Computed values

r2SCAN run on La2MoO6 (C2/c) finished: shear modulus = 47.2 GPa, Young's modulus = 122 GPa, Poisson ratio = 0.29, density = 5.87 g/cm³, hydrostatic bulk modulus = 95.2 GPa, universal anisotropy index = 0.23
r2SCAN run on RbZn13 (Fm-3c) finished: shear modulus = 59.9 GPa, Young's modulus = 142 GPa
r2SCAN+rVV10 run on 2H-NbSe2 finished: shear modulus = 27 GPa, Young's modulus = 68 GPa
r2SCAN run on HgZn2S3 (Fdd2) finished: shear modulus = 27.1 GPa, Young's modulus = 72.0 GPa, Poisson ratio = 0.33, density = 5.51 g/cm³, hydrostatic bulk modulus = 71.0 GPa, universal anisotropy index = 0.98
r2SCAN run on Y3RuIr2In2Sn (Amm2) finished: shear modulus = 34.4 GPa, Young's modulus = 94.0 GPa, Poisson ratio = 0.37, density = 9.60 g/cm³, hydrostatic bulk modulus = 117 GPa, universal anisotropy index = 0.81
r2SCAN run on Cu7GaAl4 (P-1) finished: shear modulus = 69.5 GPa, Young's modulus = 178 GPa, Poisson ratio = 0.28, density = 6.78 g/cm³, hydrostatic bulk modulus = 138 GPa, universal anisotropy index = 0.34
r2SCAN run on Cu2Zn3Al (Fddd) finished: shear modulus = 36.4 GPa, Young's modulus = 99.1 GPa, Poisson ratio = 0.36, density = 7.41 g/cm³, hydrostatic bulk modulus = 118 GPa, universal anisotropy index = 0.62
r2SCAN run on MnCo2Ga4 (P4/mmm) finished: shear modulus = 66 GPa, Young's modulus = 165 GPa